Calculated properties

formula & symmetry & system & theory & remark & energy of the cheapest swap of two unlike atoms [eV] \\
\hline
tetragonal Ge1 Nb2 & I4/mcm, no. 140 & - & r2SCAN meta-GGA & - & 3.46 \\
orthorhombic Al4 Y3 & Immm, no. 71 & elements: metals & DFT (PBEsol) & - & 1.74 \\
orthorhombic As4 Mn5 & Cmc2₁, no. 36 & - & r2SCAN meta-GGA & another defect is cheaper & 3.09 \\
hexagonal P2 Si2 W1 & P6₃/mmc, no. 194 & elements: metals & r2SCAN meta-GGA & - & 5.34 \\
orthorhombic Te5 Y2 & Cmcm, no. 63 & elements: metals & DFT (PBEsol) & - & 1.55 \\